compound  symmetry  functional  result
Li1 S2 Sb1  C2/c  HSE  cell volume V 343.4 Å³; number of formula units Z 4; volume per atom 21.46 Å³
Te3 Zr2  R-3  r²SCAN  volume of the unit cell (hexagonal axes) 866.7 Å³; number of formula units Z 6
cadmium pyroantimonate  C2/m  GGA-PBEsol  cell volume V (Z = 2) 343.6 Å³; volume per atom 15.62 Å³
Ti3Se  Cmcm  r²SCAN  unit cell volume (Z = 4) 260.5 Å³; volume per atom 16.28 Å³
Al1 Ga3 O6  R3  GGA-PBEsol  volume of the unit cell (hexagonal axes) 282.3 Å³; number of formula units Z 3
Mo1 Si2 W1  P4mm  r²SCAN  cell volume V 55.81 Å³; number of formula units Z 1
Br1 Cl1 Cu1 Li1  P3m1  GGA-PBEsol  cell volume V (4 atoms) 83.30 Å³
F6 Sc1 V1  Fm-3m  GGA-PBEsol  unit cell volume (32 atoms) 485.0 Å³